Computed values

compound & symmetry & case & theory & density of states within about 0.4 eV of the Fermi level [states/eV per atom] \\
\hline
Ta5C6 & Cmmm & on the lattice of Ta5B6 & r2SCAN & 0.317 \\